crystal & symmetry & system & theory & dissolution energy of copper [eV] & E_sol(Cu) at the solubility limit [eV] & relaxation volume of the Cu solute [Å³] & excess of the dissolution enthalpy at saturation over its element-referenced value [eV] \\
\hline
Nb13Pt3 & Amm2 & dilute Cu impurity & DFT-r2SCAN & 0.06 & 0.06 & -2.0 & 0.00 \\
Nb4Pt & C2/m & dilute Cu impurity & DFT-r2SCAN & 0.33 & 0.33 & -1.9 & 0.00 \\